Calculated properties

amorphous Ge/La-doped Al₂O₃ (10 cation % Ge and 5 cation % La) by DFT-r2SCAN (remark: a learned potential made the glass) → static relative permittivity ε_r 10.128
Cs₂LaYSe₄ in P3̄m1 by DFT-HSE06 → calculated E_gap 2.78 eV